At the r2SCAN with spin–orbit coupling level, Fe₁₄IrNi (Cmmm, orthorhombic) shows a magnetic anisotropy energy (MAE) of 0.011 meV per magnetic atom, a hardness parameter κ of 0.17 and a total spin magnetisation (μ₀M_spin) of 2.41 T.